Simulation summary

Calculations on U2BiSe (R-3m) with DFT (r2SCAN) yield a B0 of 60 GPa.

With SevenNet-0 (machine-learned potential), we obtain for HfSTe (F-43m) a B0 of 29 GPa.

With DFT (r2SCAN), we obtain for CuZn2AlSe4 (Cm) a B0 of 66 GPa.

Calculations on InP3O9 (Cc) with DFT (r2SCAN) yield a B0 of 50 GPa.

Calculations on AlBAsSb (Pmm2) with PET-MAD-S 1.6 (machine-learned potential) yield a B0 of 76 GPa.

Calculations on CaPdSn2 (Cmcm) with DFT (r2SCAN) yield a B0 of 65 GPa.

Calculations on LaCo2Al2 (I4/mmm) with DFT (r2SCAN) yield a B0 of 59 GPa.

Calculations on La3MgBi5 (P63/mcm) with r²SCAN+rVV10 yield a B0 of 56 GPa.